Computed values

Calculations on Al3Zn3Zr2 (space group Pmmm) with DFT (PBEsol) yield an average volume per atom of 16.3 Å^3/atom.